Ag5Sn (space group R32)
functional: hybrid DFT (HSE06)
calculated E_gap: 0.00 eV